First-principles data

Crystal  Space group  Functional  Result
Ca2YN2  R-3m  r2SCAN meta-GGA  magnetic moment 0.00 μB/formula unit
Cu2Au  Pnma  r2SCAN meta-GGA  total spin moment 0.00 μB/formula unit